monoclinic NaNiO<sub>2</sub> | r²SCAN+U | phonon mean free path at 50% cumulative lattice thermal conductivity at 300 K (BTE, r2SCAN+U): 18.6 nm | r2SCAN+U BTE 4ph share of heat-carrying phonon scattering at T = 300 K: 8.0 %